Calculated properties

| Compound | Space group | System | Theory | Remark | Result |
|---|---|---|---|---|---|
| monoclinic ZrO2 | P21/c | Sc on Zr's site | HSE | - | total magnetic moment in charge state 0 1 μ_B; total magnetic moment in charge state -1 0 μ_B |
| Cu2GdKF8 | I422 | - | r2SCAN+U | - | volume per atom 13.9 Å3/atom |
| NaKPH (11-20) surface | P3m1 | 7.4 Å slab | TM | doubtful: it includes the strain energy of another functional's geometry | γ_surf 0.43 J/m² |
| Ba2AgAu3Ga4 | P-4m2 | - | r²SCAN | - | theoretical electronic band gap E_g with SOC included 0.00 eV |